RbICl$_{2}$ in R-3m, no. 166 by r2SCAN -> ρ$_{calc}$ 3.497 g/cm3, average nearest-neighbour interatomic distance 2.810 angstrom, unit-cell edge length a 6.136 angstrom, unit-cell parameter c 12.38 angstrom, average Rb-site bond length (8 nearest neighbors) 3.591 angstrom
LiBeB in P2$_{1}$/m, no. 11 by r2SCAN -> ρ$_{calc}$ 1.40 g/cm3, cohesion energy 3.99 eV atom⁻¹, DOS at E$_{F}$ 0.10 per eV per atom
Mg$_{3}$InSb$_{3}$ in P6$_{3}$mc, no. 186 by r2SCAN -> ρ$_{calc}$ 4.50 g/cm3, cohesion energy 2.51 eV atom⁻¹, DOS at E$_{F}$ 0.144 per eV per atom
La$_{8}$Ge$_{3}$I$_{8}$ in P-3m1, no. 164 by r2SCAN -> ρ$_{calc}$ 5.07 g/cm3, ΔE vs. competing phases 86 meV per atom, cohesion energy 4.23 eV atom⁻¹, DOS at E$_{F}$ 0.46 per eV per atom
BiOsSe in P2$_{1}$/c, no. 14 by r2SCAN -> ρ$_{calc}$ 12.37 g/cm3, ΔE vs. competing phases 205 meV per atom, cohesion energy 4.34 eV atom⁻¹; vs measured: density 12.54 g/cm³ (arsenopyrite type, 298 K, X-ray density)
In$_{2}$TeSe$_{2}$ in R3m, no. 160 by r2SCAN+rVV10 -> ρ$_{calc}$ 5.79 g/cm3, ΔE vs. competing phases 16 meV per atom, cohesion energy 3.21 eV atom⁻¹
RbCuCrF$_{6}$ in C2, no. 5 by r2SCAN -> ρ$_{calc}$ 3.89 g/cm3, ΔE vs. competing phases 15 meV per atom, cohesion energy 4.20 eV atom⁻¹
CsCd$_{2}$ in Cmce, no. 64, nonmagnetic calculation by r2SCAN -> ρ$_{calc}$ 4.98 g/cm3, cohesion energy 1.02 eV atom⁻¹, DOS at E$_{F}$ 0.447 per eV per atom
Sr$_{2}$SnTe$_{3}$ in Pmn2$_{1}$, no. 31 by r2SCAN+rVV10 -> ρ$_{calc}$ 5.25 g/cm3, ΔE vs. competing phases 24 meV per atom, cohesion energy 3.91 eV atom⁻¹
MnZrF6 in R-3 by r2SCAN -> ρ$_{calc}$ 3.32 g/cm3, cohesion energy 5.38 eV atom⁻¹; vs measured: density 3.18 g/cm³ (hexagonal, LiSbF6 type, X-ray density)
Zr4PdAl in I422 by r2SCAN+rVV10 -> ρ$_{calc}$ 6.79 g/cm3, cohesion energy 5.76 eV atom⁻¹, DOS at E$_{F}$ 1.012 per eV per atom
KCrSi$_{3}$O$_{8}$ in Cm, no. 8 by r2SCAN -> ρ$_{calc}$ 4.10 g/cm3, ΔE vs. competing phases 108 meV per atom, cohesion energy 5.87 eV atom⁻¹
Na$_{2}$Sr$_{2}$Ir$_{2}$O$_{9}$ in P321, no. 150 by r2SCAN -> ρ$_{calc}$ 6.57 g/cm3, ΔE vs. competing phases 27 meV per atom, cohesion energy 4.72 eV atom⁻¹
TlBaTaSe$_{4}$ in P2$_{1}$/m, no. 11 by PBE -> ρ$_{calc}$ 5.71 g/cm3, ΔE vs. competing phases -17 meV per atom, cohesion energy 4.31 eV atom⁻¹
U3HfSb5 in P63/mcm by PBE -> ρ$_{calc}$ 10.91 g/cm3, ΔE vs. competing phases -65 meV per atom, cohesion energy 4.70 eV atom⁻¹, DOS at E$_{F}$ 1.84 per eV per atom
B19 Mg$_{0.5}$Cd$_{0.5}$ by PBE -> ρ$_{calc}$ 5.25 g/cm3, ΔE vs. competing phases -29 meV per atom, cohesion energy 1.23 eV atom⁻¹, DOS at E$_{F}$ 0.32 per eV per atom